DFT results

1. orthorhombic Sr2MgRhO5 (Cmc21): r2SCAN shifted to the HSE06 gap refractive index at long wavelengths 2.54, electronic permittivity 6.46, birefringence at long wavelengths 0.895, birefringence at 589 nm 2.204, onset of direct absorption at 1 per μm 1.63 eV, calculated onset above band gap 0.05 eV
2. monoclinic PtSnS4 (C2/m): r2SCAN+rVV10 shifted to the HSE06 gap refractive index at 589 nm (at 34° from a) 3.33, refractive index at 589 nm (at 23° from c) 3.55, refractive index at 589 nm (along b) 3.82
3. tetragonal HgSnN2 (I-42d): optB88-vdW shear modulus (Hill average) 40.39 GPa, Young's modulus (Hill average) 107.3 GPa, elastic constant C11 136.3 GPa, elastic constant C12 90.48 GPa, elastic constant C13 88.80 GPa, elastic constant C33 130.2 GPa
4. rhombohedral Ti3NiS6 (R-3): PBEsol+DMFT largest lasting moment of a d shell in the paramagnet 0.309 μB, largest instantaneous moment of a d shell 1.502 μB, mass enhancement of the quasiparticles 1.450
5. Au6InSn (Pmmm): DFT (LDA) (remark: doubtful: it includes the strain energy of another functional's geometry) energy relative to the I4/mmm order 5.865 meV/atom
6. M'-LuTaO4: HSE06+BSE (remark: doubtful) binding energy of the lowest direct exciton 1.081 eV, energy of the lowest bright exciton 5.205 eV, refractive index at 589 nm with excitons 2.196
7. cubic Ag2O (Pn-3m), electrons: r2SCAN + SOC (remark: The undoped crystal's own electrons and holes change the coefficient by 10 μV/K or more up to 10¹⁹ per cm³ at 300 K, up to 10¹⁹ at 600 K and up to 10²⁰ at 900 K, and the second set's often at heavier doping and lower temperature too. Those values hang on the gap, and on giving electrons and holes the same relaxation time. r2SCAN usually makes a gap too narrow. HSE06 gives these bands a gap of 0.99 eV) highest power factor over relaxation time (300 K) 3.0 ×10¹⁰ W/(m K² s), highest power factor over relaxation time (600 K) 8.1 ×10¹⁰ W/(m K² s), highest power factor over relaxation time (900 K) 14 ×10¹⁰ W/(m K² s)
8. Th3Ge2 (P4/mbm): r2SCAN+rVV10 density 10.63 g/cm³, energy above competing phases -16 meV/atom, cohesive energy 6.20 eV/atom, states at Fermi level 0.81 per eV per atom; vs observed: density = 10.48 g/cm³ (tetragonal)
9. rhombohedral K2MnZr3S8 (R3m): r2SCAN+rVV10 electrons per atom (filled shells, K 3p) 6.0, band centre from the valence band top (filled shells, K 3p) -13.97 eV, electrons per atom (filled shells, Mn 3d) 5.3, band centre from the valence band top (filled shells, Mn 3d) -2.62 eV, electrons per atom (filled shells, Zr 4d) 2.6, electrons per atom (filled shells, S 3p) 4.8
10. ErNi5Si3 (Pnma): DFT (r2SCAN) volume 13 Å³/atom
11. β-MoGe2 (I4/mmm), electrons: r2SCAN + SOC (remark: The undoped crystal's own electrons and holes change the coefficient by 10 μV/K or more up to 10²¹ per cm³ at 300 K, up to 10²¹ at 600 K and up to 10²¹ at 900 K, and the second set's often at heavier doping and lower temperature too. Those values hang on the overlap, and on giving electrons and holes the same relaxation time. HSE06 gives these bands no gap) highest power factor over relaxation time (300 K) 15 ×10¹⁰ W/(m K² s), highest power factor over relaxation time (600 K) 34 ×10¹⁰ W/(m K² s), highest power factor over relaxation time (900 K) 49 ×10¹⁰ W/(m K² s)
12. monoclinic MgP4 (P21/c), substitutional germanium on the phosphorus site, Wyck. 4e, frac. coords 0.4 0.61 0.1, defect's lowest-energy growth limit: r2SCAN with HSE06 band edges formation energy with Fermi level in mid gap 0.69 eV